First-principles data

1. Pt₆CrZr (P4/mmm, no. 123): DFT-r2SCAN heat of formation -0.72 eV/atom
2. NiSr₂ (Pnma, no. 62): r²SCAN+rVV10 heat of formation 0.02 eV/atom